{"formula": "non-crystalline Ni54Ti27Mo19 (at.%)", "xc": "r²SCAN", "remark": "a learned potential made the glass", "harmonic heat capacity (500 K) [J/(g K)]": 0.386, "harmonic heat capacity (600 K) [J/(g K)]": 0.389}
{"formula": "CoPd4Pt", "sg": "C2/m", "xc": "r2SCAN+SOC", "spin magnetisation [T]": 0.53}
{"formula": "SnVS3", "sg": "Pnma", "xc": "r2SCAN+rVV10", "mean Bader basin volume (Sn) [Å³]": 20.5, "mean Bader basin volume (V) [Å³]": 9.3, "mean Bader basin volume (S) [Å³]": 23.6}
{"formula": "PbIn2I2Br2", "sg": "C2/m", "xc": "r2SCAN+rVV10", "layer thickness between outermost nuclei [Å]": 4.00, "layer spacing in the crystal [Å]": 6.60, "shortest contact between layers [Å]": 3.52}
{"formula": "SrAu2Al", "sg": "Pnma", "xc": "r²SCAN", "absorption of a small sphere in water (400 to 700 nm) [μm²/μm³]": 26, "absorption of a small sphere in water (700 to 1350 nm) [μm²/μm³]": 5.3}
{"formula": "Pb4Bi2O", "sg": "I4/mmm", "case": "on the lattice of Ca4Bi2O", "xc": "HISS+SOC", "theoretical band gap [eV]": 0.00}
{"formula": "Gd2Os", "sg": "I4/mmm", "xc": "r2SCAN+rVV10", "barrier to sliding [meV/Å²]": 7.54, "barrier to sliding, at the harder gap if there are two [meV/Å²]": 7.54}
{"formula": "Ni4AlAs3", "sg": "P-6m2", "xc": "LDA", "remark": "doubtful: it includes the strain energy of another functional's geometry", "energy of formation [eV per atom]": -0.38}
{"formula": "Sr3SiO5", "sg": "P-43m", "experiment": "Sr3SiO5 (P4/ncc): refractive index 1.795 (at 589 nm, greatest principal value)", "xc": "PBEsol", "lowest optical phonon at the zone centre (negative if imaginary) [cm⁻¹]": 87.74, "mean electronic relative permittivity": 3.320, "long-wavelength refractive index (mean over directions)": 1.822, "birefringence (extraordinary less ordinary index)": 0.000}
{"formula": "Bi3SbTe2", "sg": "P-3m1", "xc": "r2SCAN+rVV10", "bulk modulus [GPa]": 35}
{"formula": "Mg5S2SeTe2", "sg": "R3m", "xc": "optB86b-vdW", "remark": "doubtful: it includes the strain energy of another functional's geometry", "energy of formation [eV per atom]": -1.19}
{"formula": "Ga2AlP2Sb", "sg": "I-4m2", "xc": "PBEsol+D3(BJ)", "hole mass (harmonic mean over directions) [m_e]": 0.182}